compound & space group & method & result \\
\hline
Tl$_{3}$(TeO$_{3}$)F & R3 & at 0 K, r2SCAN & largest component of the clamped Pockels tensor 3.77 pm/V; largest n³r at constant strain 36.4 pm/V; maximum clamped electro-optic figure of merit n³r/ε (ε along the field) 2.93 pm/V \\
K5H(CN2)2 & P4/ncc & at 0 K, the Pockels tensor & largest component of the clamped Pockels tensor 0.00 pm/V; maximum clamped electro-optic figure of merit n³r/ε (ε along the field) 0.00 pm/V; largest n³r at constant strain 0.00 pm/V \\
WTeO$_{5}$ & P2$_{1}$ & at 0 K, r2SCAN+rVV10 & largest component of the clamped Pockels tensor 22.58 pm/V; largest n³r at constant strain 228.8 pm/V; maximum clamped electro-optic figure of merit n³r/ε (ε along the field) 8.52 pm/V \\
CsWO$_{3}$F & P1 & at 0 K, r2SCAN & largest component of the clamped Pockels tensor 47.51 pm/V; constant-strain EO figure of merit n³r in the most favorable direction 373.3 pm/V; max. n³r^S/ε (ε parallel to the field) 17.39 pm/V \\
KAu(BrO$_{3}$)$_{4}$ & P1 & at 0 K, r2SCAN & largest component of the clamped Pockels tensor 6.84 pm/V; largest n³r at constant strain 35.4 pm/V; maximum clamped electro-optic figure of merit n³r/ε (ε along the field) 7.14 pm/V \\
RbGeBrCl$_{2}$ & Pna2$_{1}$ & at 0 K, r2SCAN & largest component of the clamped Pockels tensor 14.49 pm/V; largest n³r at constant strain 93.8 pm/V; maximum clamped electro-optic figure of merit n³r/ε (ε along the field) 11.43 pm/V \\
K$_{2}$NbO$_{3}$(OH) & P1 & at 0 K, r2SCAN & largest component of the clamped Pockels tensor 30.28 pm/V; constant-strain EO figure of merit n³r in the most favorable direction 199.8 pm/V; max. n³r^S/ε (ε parallel to the field) 10.99 pm/V \\
Tl2TeO3 & Cm & at 0 K, r2SCAN & largest component of the clamped Pockels tensor 9.53 pm/V; largest n³r at constant strain 115.7 pm/V; maximum clamped electro-optic figure of merit n³r/ε (ε along the field) 7.01 pm/V \\
GeSiON2 & Cm & at 0 K, r2SCAN & largest component of the clamped Pockels tensor 1.40 pm/V; max. n³r^S/ε (ε parallel to the field) 1.34 pm/V; constant-strain EO figure of merit n³r in the most favorable direction 9.3 pm/V \\
LiInGeTe$_{4}$ & Pc & at 0 K, r2SCAN+rVV10 & largest component of the clamped Pockels tensor 13.01 pm/V; largest n³r at constant strain 346.1 pm/V; maximum clamped electro-optic figure of merit n³r/ε (ε along the field) 29.34 pm/V \\